crystal, space group, theory, result
Si4Sn3Ge, No. 1, PBEsol, conventional cell volume 201.1 Å³; number of formula units Z 1
C5H11NO5, No. 9, r2SCAN+rVV10, conventional cell volume (88 atoms) 700.5 Å³
HfZrGe2O8, No. 119, PET-MAD-S 1.6 (machine-learned potential), conventional cell volume 280.7 Å³; number of atoms in the cell 24
GaScIn2N4, I-4m2, r2SCAN, conventional cell volume 186.5 Å³; number of formula units Z 2; volume per atom 11.66 Å³